compound, symmetry, theory, magnetic moment per formula unit [μB]
orthorhombic CoAs (cobalt arsenide), Pnma, r²SCAN+rVV10, 0.33